Calculated properties

We ran r2SCAN on tetragonal SrAu<sub>2</sub>Si<sub>2</sub> (I4/mmm) and found that its electrical resistivity along the a axis at 300 K is 20 micro-ohm cm and its ρ<sub>c</sub>(300 K) is 12 micro-ohm cm.
When orthorhombic Ba<sub>2</sub>Bi<sub>3</sub> (Immm) is calculated with PBEsol+SOC, the electrical resistivity along the a axis at 300 K is 140 micro-ohm cm, the ρ<sub>b</sub>(300 K) is 36 micro-ohm cm and the ρ<sub>c</sub>(300 K) is 620 micro-ohm cm.
We ran r2SCAN on tetragonal Cu<sub>3</sub>SbSe<sub>4</sub> (I-42m) and found that its electrical resistivity along the a axis at 300 K is 67 micro-ohm cm and its ρ<sub>c</sub>(300 K) is 100 micro-ohm cm.
We ran r2SCAN on SrHg2In2 (I4/mmm) and found that its electrical resistivity along the a axis at 300 K is 18 micro-ohm cm and its ρ<sub>c</sub>(300 K) is 27 micro-ohm cm.